Crystal & Symmetry & Case & Functional & Remark & Result \\
\hline
CoPtGeSi & Pmc21 & +5.4% shear strain between [001] and [100] & hybrid DFT (HSE06) & - & density of states within about 0.2 eV of the Fermi energy 0.115 states/eV per atom; strain-induced change in total energy 14.33 meV atom⁻¹; shear stress 6.139 GPa \\
(10-10)-oriented Hf3PdNi2Al3 surface & P-62m, hexagonal & thickness t = 6.0 Å & DFT (PBEsol) & - & density of states within about 0.2 eV of the Fermi energy 1.030 states/eV per atom \\
MoTaS2Se2 & P-6m2, hexagonal & -1.6% (0001) biaxial strain & rVV10 & - & density of states within about 0.2 eV of the Fermi energy 0.480 states/eV per atom \\
Hf2MnRh & P4/mmm, tetragonal & -0.8% [110] uniaxial strain & DFT (PBEsol) & - & density of states within about 0.2 eV of the Fermi energy 0.297 states/eV per atom; average vF 3.841 10⁵ m/s; strain-induced change in total energy 0.628 meV atom⁻¹; uniaxial stress (tension positive) -1.589 GPa \\
ZnPbH6 & R-3m & on the lattice of NiPbH6 & DFT (PBEsol) & - & density of states within about 0.2 eV of the Fermi energy 0.173 states/eV per atom \\
GeSi6C & P3m1, trigonal & - & v2-sregTM & - & density of states within about 0.2 eV of the Fermi energy 0.095 states/eV per atom \\
Zr3Ti2Zn & - & (110) slab, ~9 Å thick, outermost Ti replaced by V & hybrid DFT (HSE06) & - & density of states within about 0.2 eV of the Fermi energy 0.704 states/eV per atom \\
ScV5 & Cmmm & on the lattice of ScMo5 & WC & - & density of states within about 0.2 eV of the Fermi energy 1.602 states/eV per atom \\
Hg2ZnS3 & P-3m1, trigonal & - & HISS & - & density of states within about 0.2 eV of the Fermi energy 0.152 states/eV per atom \\
MoCoSi & P-62m, hexagonal & at the lattice parameters of TiCoSi & HLE17 & doubtful: the average over energy may be far from the value at the Fermi level itself, and can even change the other way & density of states within about 0.2 eV of the Fermi energy 1.204 states/eV per atom \\
TiRu5Al4 & P4/mmm & - & DFT (r2SCAN) & - & density of states within about 0.2 eV of the Fermi energy 0.714 states/eV per atom \\
FePt3Ni4 & Immm, orthorhombic & - & vdW-DF2 & - & density of states within about 0.2 eV of the Fermi energy 1.081 states/eV per atom; spin polarisation in the vicinity of the Fermi level -63.65 %; largest local spin magnetic moment μ_spin 3.111 μB \\
HfV2S4Se2 & P-3m1, trigonal & at the lattice parameters of HfZr2S4Se2 & HSE06+D3(BJ) & - & density of states within about 0.2 eV of the Fermi energy 0.309 states/eV per atom; spin polarisation in the vicinity of the Fermi level 76.35 %; largest local spin magnetic moment μ_spin 1.675 μB \\
Mo3Sb & Pm-3n & - & SG4 & - & density of states within about 0.2 eV of the Fermi energy 0.594 states/eV per atom \\
PdZnO2 & R-3m & +5.4% shear strain between [1-100] and [0001] & DFT (r2SCAN) & - & density of states within about 0.2 eV of the Fermi energy 0.667 states/eV per atom; average vF 3.761 10⁵ m/s; strain-induced change in total energy 4.698 meV atom⁻¹; shear stress 2.376 GPa \\
Ta4WRu & P4/mmm, tetragonal & - & hybrid DFT (HSE06) & - & density of states within about 0.2 eV of the Fermi energy 0.386 states/eV per atom \\
(0001)-oriented IrRhPd surface & P-3m1, trigonal & thickness t = 13.3 Å & r2SCAN+SOC & - & density of states within about 0.2 eV of the Fermi energy 1.259 states/eV per atom \\
Zr2Ta3Cr & R-3m & on the lattice of Zr2V3Cr & DFT-LDA & - & density of states within about 0.2 eV of the Fermi energy 1.246 states/eV per atom \\
Zr2GaB & R-3m & - & r2SCAN+SOC & - & density of states within about 0.2 eV of the Fermi energy 0.430 states/eV per atom; average vF 5.025 10⁵ m/s \\
(0 1 0)-oriented alpha-diniobium carbide surface & Pnma, orthorhombic & thickness t = 6.1 Å & DFT (r2SCAN) & - & density of states within about 0.2 eV of the Fermi energy 0.739 states/eV per atom \\
(1 0 0)-oriented ZrAl2Si surface & I4/mmm, tetragonal & thickness t = 3.8 Å & MS-PBEl & - & density of states within about 0.2 eV of the Fermi energy 0.803 states/eV per atom \\
CeNi2P2 & I4/mmm, tetragonal & biaxially strained by +1.6% in the (100) plane, cell otherwise fixed & DFT (r2SCAN) & doubtful: the average over energy may be far from the value at the Fermi level itself, and can even change the other way & density of states within about 0.2 eV of the Fermi energy 1.038 states/eV per atom \\
Au2CdSnTe4 & I-42m, tetragonal & - & optB88-vdW & - & density of states within about 0.2 eV of the Fermi energy 0.135 states/eV per atom \\
(1 0 0)-oriented TiCoAl surface & I4mm, tetragonal & thickness t = 5.6 Å & DFT (r2SCAN) & - & density of states within about 0.2 eV of the Fermi energy 0.472 states/eV per atom; spin polarisation in the vicinity of the Fermi level 12.28 %; largest local spin magnetic moment μ_spin 1.504 μB \\